First-principles data

BaI4O12Pd (space group P1, triclinic); revTPSS; unit cell volume 304.0 Å³; number of atoms in the cell 18
iron tetraphosphide (FeP4) (space group C222_1, orthorhombic); BLYP; unit cell volume (Z = 4) 308.2 Å³; volume per atom 15.41 Å³
RbNa2Au3BiSb (space group R3m); SOGGA11; unit cell volume (hexagonal axes, Z = 3) 697.4 Å³; volume per atom 29.06 Å³
Ni2P2O7 (space group P-31m); r²SCAN+U; unit cell volume (Z = 1) 129.0 Å³